DFT results

| formula | symmetry | functional | result |
|---|---|---|---|
| Hf4CN2 | I4/mmm | PET-OMat-S (machine-learned potential) | unit cell volume 190.5 Å³; number of atoms in the cell 14 |
| trigonal SnGeCO6 | P312, No. 149 | MACE-MPA-0+D3(BJ) (machine-learned potential) | unit cell volume (Z = 1) 83.59 Å³; volume per atom 9.288 Å³ |
| hexagonal SrHOI | P6_3mc, No. 186 | MACE-MPA-0 (machine-learned potential) | cell volume (Z = 2) 187.1 Å³ |
| tetragonal Ca4Pd3Au | P4/mmm, No. 123 | r2SCAN meta-GGA | conventional cell volume (Z = 1) 176.4 Å³ |
| NaSc6HfTa2C6F6 | C2/m | r2SCAN meta-GGA | cell volume (44 atoms) 582.6 Å³ |
| zinc-blende beryllium selenide | F-43m, No. 216 | PET-OMAD-S (machine-learned potential) | cell volume (Z = 4) 135.1 Å³ |
| hexagonal molybdenum phosphide | P6_3/mmc, No. 194 | BEEF-vdW | unit cell volume 58.23 Å³; number of atoms in the cell 4; volume per atom 14.56 Å³ |
| tetragonal Li13Pd3 | P4/m, No. 83 | r2SCAN meta-GGA | unit cell volume 1254 Å³; number of formula units Z 5 |